r2SCAN gives RhPdZn2 [P4/mmm] a permittivity at 633 nm (ε1) of -4.6 and a permittivity at 633 nm (ε2) of 19.
BEEF-vdW gives Ti5MoN6 [P-62m] (on the lattice of W5MoN6) a net magnetic moment of 0.26 μB per atom.
r²SCAN+U+rVV10 predicts that HfVBr6 [P-31m] has a hole mass (in the ab plane) of 20 m_e.
r2SCAN predicts that Sr9Tl4H [I4/m] has a nearest neighbours (Sr–H) of 2.83 Å and a nearest neighbours (Sr–Tl) of 3.34 Å.
r2SCAN predicts that Ba2TlBi2 [Immm] has a net magnetic moment of 0.00 μB per atom.
HSE06 predicts that Cs3NaBe2H8 [P-3m1] has a calculated band gap of 5.31 eV.
r²SCAN+SOC gives Ba2(C2HO4)2(C2O4)·2H2O [P2_1/c] a valence spin splitting of 0.00 meV, a valence spin splitting coefficient α of 0.00 eV Å, a conduction spin splitting of 0.00 meV and a conduction spin splitting coefficient α of 0.00 eV Å.
r2SCAN predicts that La2In5Ga [Amm2] has a bulk modulus of 57 GPa.
r2SCAN predicts that Nb4Mo3Mn [P4/mmm] has a formation energy of -0.07 eV per atom.
PBEsol predicts that Nb7Ni [R-3m] (on the lattice of Nb7Pt) has a density of states within about 0.4 eV of the Fermi level of 1.003 states/eV per atom.
r²SCAN+SOC gives TiRhPtIn [I-4m2] (on the lattice of ScRhPtIn) a density of states within about 0.2 eV of the Fermi level of 0.649 states/eV per atom and a mean Fermi velocity of 2.192 10⁵ m/s.
r²SCAN+rVV10 gives Ta2NO7 [P-1] a volume of 13.3 Å³ per atom.
r²SCAN+rVV10 gives I-42d CuInSe2(101) on I-42d MgGeAs2(101), fit 2 a work of separation of 0.90 J/m², a shortest distance across of 2.30 Å and an interface dipole of 0.31 eV.
r2SCAN gives AgZnRuF6 [P-31c] an energy above hull of 54 meV/atom, a cohesive energy of 3.69 eV/atom and a density of 5.04 g/cm³.
r2SCAN gives Y4SnGeN [Cmcm] a formation energy of -1.14 eV per atom.
r2SCAN predicts that La2Nb2N3 [C2/m] has an elastic constant (C11) of 235 GPa, an elastic constant (C12) of 108 GPa, an elastic constant (C13) of 102 GPa, an elastic constant (C22) of 215 GPa, an elastic constant (C23) of 64.4 GPa and an elastic constant (C33) of 245 GPa.
PET-OMAD-S (machine-learned potential) gives Ga5AlN2Sb4 [P3m1] (remark: without LO-TO splitting) a highest zone-center phonon frequency of 606 cm⁻¹.
r²SCAN+U shifted to the HSE06 gap predicts that PbCd2Ni6Te3O18 [P6_3/m] has a refractive index at 589 nm (across c) of 2.13 and a refractive index at 589 nm (along c) of 2.14.
HSE06 predicts that the (100) surface of W6PCl17 [C2] (ending in Cl over 3 Cl, from the bulk band edges) has a surface ionization energy of 6.85 eV.
r2SCAN predicts that the (001) surface of BaAu3Sb [Cmcm] has a work function of 3.52 eV.
r²SCAN+rVV10 predicts that Rb3Pu2ZrSe6 [C2/m] has a states at the Fermi level per eV per atom of its element (Pu 6d) of 0.20, a states at the Fermi level per eV per atom of its element (Pu 5f) of 1.86, a states at the Fermi level per eV per atom of its element (Zr 4d) of 1.25 and a states at the Fermi level per eV per atom of its element (Se 4p) of 0.041.
r2SCAN predicts that pyrochlore Ca2Ir2O7 has a net magnetic moment of 0.08 μB per atom.
GFN1-xTB (tight binding) gives Ag7Cu [P4/mmm] (remark: without LO-TO splitting) a highest zone-center phonon frequency of 167 cm⁻¹.
RPBE predicts that the (60-1) surface of In2Sn5Bi2 [C2/m] has a surface energy of 0.16 J/m².
r2SCAN predicts that neutral V_Sc in Sc5Ge4 [Pnma] (site 4c at 0.21 0.25 0.0, Sc-rich) has a unrelaxed formation energy of 3.21 eV and a change of net moment of 0.0 μB.
r2SCAN predicts that CaLaIr2Al [Imm2] has an absorption of a small sphere in water (400 to 700 nm) of 15 μm²/μm³ and an absorption of a small sphere in water (700 to 1350 nm) of 5.6 μm²/μm³.
rVV10 gives a sheet of HfZrPtSe6 [Cm] (1 layer) a cleavage energy of 0.41 J/m².
r2SCAN predicts that Mg2Ga9Al [P4/mmm] has a resistivity times mean free path along worst axis of 9.20 ×10⁻¹⁶ Ω m².
r²SCAN+rVV10 with HSE06 band edges gives a cubic NaCl(100)/tetragonal LaOCl(001) junction a valence offset (film less substrate) of -0.342 eV and a conduction offset (film less substrate) of 0.741 eV.
r²SCAN+rVV10 with HSE06 band edges gives hexagonal Zn(0001) deposited on rhombohedral KNdS2(10-14) (remark: this method failed a lab check: a barrier's change between two metals on one substrate; 4f levels left out) an electron barrier of 0.80 eV and a hole barrier of 2.27 eV.
r²SCAN+rVV10 predicts that tetragonal TaRu(101)/tetragonal PdS(001) has a shortest distance across of 2.29 Å and an interface dipole of -0.48 eV.
r2SCAN gives CaCuV2O7 [P2/c] a distance to the next valence band of its spin of 0.00 eV.